r2SCAN predicts that TmFe2Ge2 (I4/mmm) has a density of electronic states at ε_F of 0.31 per eV per atom. r²SCAN+U predicts that Ag2Ni2O6Sb (C2/m, no. 12) has a density of electronic states at ε_F of 0.31 per eV per atom. r2SCAN gives UAl4 intermetallic (Imma, no. 74) a density of electronic states at ε_F of 0.33 per eV per atom. r2SCAN gives MgZr2Ir2 (Immm) a density of electronic states at ε_F of 0.72 per eV per atom. r2SCAN gives Y3Zn3In2 intermetallic (Cmcm, no. 63) a density of electronic states at ε_F of 0.61 per eV per atom. r2SCAN gives LaScZn2 intermetallic (P4/mmm, no. 123) a density of electronic states at ε_F of 0.80 per eV per atom. r2SCAN gives Y6CoIn2 intermetallic (Fm-3m, no. 225) a density of electronic states at ε_F of 0.77 per eV per atom. r2SCAN gives Y4PtPS2 (P2/m) a density of electronic states at ε_F of 0.51 per eV per atom. r2SCAN gives YPd2Ga5 intermetallic (Immm, no. 71) a density of electronic states at ε_F of 0.28 per eV per atom. r2SCAN predicts that La2NiRh4Sn3 intermetallic (P-4m2, no. 115) has a density of electronic states at ε_F of 0.62 per eV per atom. r2SCAN gives HfRh4Zn2Sn (P4/mmm) a density of electronic states at ε_F of 0.19 per eV per atom. r2SCAN predicts that Ru4RhGa5 intermetallic (P4/mmm, no. 123) has a density of electronic states at ε_F of 0.70 per eV per atom. r²SCAN+U+rVV10 predicts that Br2Cl5Cu2Tl3 (I4/mmm, no. 139) has a density of electronic states at ε_F of 0.16 per eV per atom. r2SCAN predicts that Hf5VFe4 (P4/mmm) has a density of electronic states at ε_F of 0.33 per eV per atom. r2SCAN predicts that CaPtAl4 (Cmcm) has a density of electronic states at ε_F of 0.28 per eV per atom. r2SCAN predicts that ScPt2Ga intermetallic (I4/mmm, no. 139) has a density of electronic states at ε_F of 0.18 per eV per atom. r2SCAN gives SrMg5Ge3 (Cmcm) a density of electronic states at ε_F of 0.031 per eV per atom. r2SCAN predicts that Mg2Ir5AlP2 (P4/mbm) has a density of electronic states at ε_F of 0.26 per eV per atom. r2SCAN predicts that Mg3Rh4Sn4 intermetallic (Immm, no. 71) has a density of electronic states at ε_F of 0.50 per eV per atom. r2SCAN gives Ca2IrIn3 intermetallic (P63/mmc, no. 194) a density of electronic states at ε_F of 0.45 per eV per atom. r2SCAN predicts that Y5Ni3 intermetallic (P63/mcm, no. 193) has a density of electronic states at ε_F of 0.96 per eV per atom. r2SCAN gives YMgZn2 (Fm-3m) a density of electronic states at ε_F of 0.31 per eV per atom. r2SCAN predicts that LaSc2Au4Zn intermetallic (R-3m, no. 166) has a density of electronic states at ε_F of 0.58 per eV per atom. r2SCAN gives the lanthanum nickel arsenide La2Ni8As (Amm2, no. 38) a density of electronic states at ε_F of 0.68 per eV per atom.